First-principles data

Q: What does r2SCAN+U give for Ca3Cr3(PO4)4 (space group P-1)?
A: The energy above the convex hull is 25 meV/atom and the ρ is 3.28 g/cm³.

Task: estimate the r2SCAN meta-GGA result for Al2CO (space group P-4m2, no. 115).
Answer: energy above the convex hull 100 meV/atom, energy of cohesion 5.82 eV per atom and ρ 3.07 g/cm³
In experiments on Al2CO (wurtzite type, P63mc), the density is 3.09 g/cm³ (X-ray density, x-ray diffraction).

Q: What does r2SCAN+rVV10 give for Tl4HfTe4 (space group R-3, no. 148)?
A: The energy above the convex hull is 0.0 meV/atom, the energy of cohesion is 3.47 eV per atom, the ρ is 8.53 g/cm³ and the formation energy per atom including spin-orbit coupling is -0.515 eV per atom.

Q: What does r2SCAN+rVV10 give for C3H6IN3S2 (space group C2/c, no. 15)?
A: The energy above the convex hull is 139 meV/atom, the energy of cohesion is 4.08 eV per atom, the ρ is 2.30 g/cm³ and the formation energy per atom including spin-orbit coupling is -0.138 eV per atom.